Computed values

We ran DFT (r2SCAN) on K2HgCl4 (space group C2/m) and found that its heat of formation is -1.6 eV per atom. We ran r²SCAN+rVV10 on a random alloy of Pb0.244Ca0.756Se (space group Fm-3m) and found that its heat of formation is -1.9 eV per atom. When Al3Hf3N (space group Fd-3m) is calculated with DFT (r2SCAN), the heat of formation is -0.9 eV per atom. When Co3Fe3Mn2Hf4 (space group R-3m) is calculated with hybrid DFT (HSE06) (remark: doubtful: it includes the strain energy of another functional's geometry), the heat of formation is 0.0 eV per atom. When Pd4Hf3Si4 (space group Immm) is calculated with DFT (r2SCAN), the heat of formation is -0.9 eV per atom. When ScAgBaS3 (space group Pnma) is calculated with DFT (r2SCAN), the heat of formation is -1.8 eV per atom. We ran r²SCAN+rVV10 on C8H11N5 (space group P-1) and found that its heat of formation is 0.1 eV per atom. We ran HSEsol on Pb2RbCl5 (space group P2_1/c) and found that its heat of formation is -1.5 eV per atom.